Calculated properties

B2 Mo2 Ta1 in P4/mbm by GGA-PBEsol => unit-cell volume (10 atoms) 115.8 Å³